Compound & Symmetry & Theory & Result \\
\hline
BaLaPSe & R3m & GGA-PBEsol & cell volume V (hexagonal axes) 368.6 Å³; number of atoms in the cell 12 \\
KPt2S3 & R-3m & optB86b-vdW & cell volume V (hexagonal axes, 36 atoms) 818.6 Å³; volume per atom 22.74 Å³ \\
Ag2As4LiNaRa2 & C222, #21 & SCAN+rVV10 & cell volume V 480.7 Å³; number of atoms in the cell 20 \\
Ta3NbNi8 intermetallic & P3m1, #156 & PET-OMat-S (machine-learned potential) & cell volume V 154.6 Å³; number of formula units Z 1 \\
MgY2O4 & Cmcm & vdW-DF-cx & cell volume V (28 atoms) 368.3 Å³ \\
MgTiZn2 intermetallic & Fm-3m, #225 & r²SCAN & cell volume V 253.9 Å³; number of atoms in the cell 16; volume per atom 15.87 Å³ \\
MnReCl6 (manganese rhenium chloride) & P-31m, #162 & r2SCAN+U & cell volume V 219.1 Å³; number of atoms in the cell 8; volume per atom 27.39 Å³ \\
double perovskite strontium copper tungstate & - & r²SCAN & cell volume V 248.2 Å³; number of formula units Z 2; volume per atom 12.41 Å³ \\
ZnSc2ZrN4 (zinc scandium zirconium nitride) & I-4, #82 & GGA-PBEsol & cell volume V (Z = 2) 221.4 Å³; volume per atom 13.84 Å³ \\
antifluorite lithium selenide & - & PET-OMat-S (machine-learned potential) & cell volume V (12 atoms) 215.9 Å³; volume per atom 17.99 Å³ \\
TiCrRe2 intermetallic & Fm-3m, #225 & r²SCAN & cell volume V (Z = 4) 222.9 Å³; volume per atom 13.93 Å³ \\
PtSnS2 (platinum tin sulfide) & Pc, #7 & r2SCAN+rVV10 & cell volume V (24 atoms) 509.8 Å³ \\